Computed values

When triclinic Hg3Sb2Br2 (P-1, triclinic) is calculated with r²SCAN+rVV10, the effective electron mass at 8° to the [1−10] direction is 0.046 m_e, the effective electron mass at 11° to the [110] direction is 0.81 m_e and the me* (⊥ ab) is 3.1 m_e.
When electron transport in tetragonal Cu2InAlTe4 (I-42m, tetragonal) is calculated with r²SCAN + SOC (remark: The undoped crystal's own electrons and holes change the coefficient by 10 μV/K or more up to 10¹⁸ per cm³ at 600 K and up to 10¹⁹ at 900 K, and the second set's often at heavier doping and lower temperature too. Those values hang on the gap, and on giving electrons and holes the same relaxation time. r2SCAN usually makes a gap too narrow. HSE06 gives these bands a gap of 1.00 eV), the thermoelectric power at 600 K and a carrier density of 1e+18 cm⁻³ is -444 μV/K, the thermoelectric power at 600 K and a carrier density of 1e+19 cm⁻³ is -279 μV/K, the thermoelectric power at 600 K and a carrier density of 1e+20 cm⁻³ is -119 μV/K and the thermoelectric power at 600 K and a carrier density of 1e+21 cm⁻³ is -51 μV/K.
When rhombohedral Sc4Ga3N7 (R3m, rhombohedral) is calculated with r²SCAN, the CBM effective mass is 0.46 m_e.
We ran HSE on MnTeCl6 (C2/m) and found that its theoretical band-gap energy is 3.40 eV.
We ran r²SCAN+rVV10 on the 119Sn Mössbauer resonance in orthorhombic La3SnS2 (Immm, orthorhombic) and found that its Sn Mössbauer shift δ (w.r.t. CaSnO3 or SnO2) is 2.04 mm/s, its ΔEQ(Sn) is -0.35 mm/s, its Vzz(Sn) is 4.25 ×10²¹ V/m² and its EFG asymmetry (Sn) is 0.05.
When rhombohedral Cs2CrPu3O12 (R-3m, rhombohedral) is calculated with r²SCAN, the effective mass of holes in the a–b plane is 6.2 m_e and the effective hole mass along the crystallographic c axis is 2.0 m_e.
When tetragonal Hf2RuPdSb2 (I-42d, tetragonal) is calculated with r²SCAN, the upper limit of the phonon spectrum is 245 1/cm, the highest zone-center longitudinal optical phonon frequency is 245 1/cm, the phonon band center is 149 1/cm, the Debye temp. (from avg. phonon frequency) is 286 K, the widest phononic band gap is 0 1/cm and the zero-point energy is 27.7 meV/atom.
When TlNpSnCl6 (P-31c) is calculated with r²SCAN+rVV10, the E_above_hull is 92 meV/atom, the cohesive energy (E_coh) is 3.79 eV/atom, the mass per unit volume is 4.32 g/cm3 and the spin-orbit-corrected formation energy per atom is -1.668 eV/atom.